La2Pd3AuSi4 (space group P-4m2); r2SCAN meta-GGA; energy of formation: -0.88 eV/atom
monoclinic K$_5$AuI$_3$Br (space group Cm); r2SCAN meta-GGA; energy of formation: -1.55 eV/atom
Ta2V4C3P3 (space group C2/c); r2SCAN meta-GGA; energy of formation: -0.79 eV/atom
orthorhombic Ti$_3$Sb (space group Pmmn); r2SCAN meta-GGA; energy of formation: -0.38 eV/atom
monoclinic SrPbSiS$_4$ (space group P2$_1$/m); r2SCAN+rVV10; energy of formation: -1.28 eV/atom
Hg4Se2STe (space group Amm2); DFT (PBEsol); energy of formation: -0.17 eV/atom
Cu2AuZn (space group I-4m2); r2SCAN meta-GGA; energy of formation: -0.13 eV/atom
trigonal CuScS$_2$ (space group P3m1); r2SCAN meta-GGA; energy of formation: -1.49 eV/atom